DFT results

| crystal | method | result |
|---|---|---|
| TiN on 2.75 nm HfO2 and 0.4 nm SiO2, cap plane with 1 Sc, oxygen plane with 3 vacant, contact plane with 4 vacant | PBEsol rigid separation | separation work 8.79 J/m2 |
| Σ5(310) grain boundary in copper with co-segregated oxygen and yttrium | PBE | separation work 1.13 J/m2; average segregation energy -2.54 eV per solute; embrittling energy 0.813 eV per solute; weakest-bound solute segregation energy -2.91 eV |
| type-B NiSi$_2$/Si interface at a doping concentration of 3 × 10²⁰ cm⁻³ | PBEsol | separation work 2.64 J/m2; energy depth of E$_F$ within the slab's own electronic bands 0.00 eV |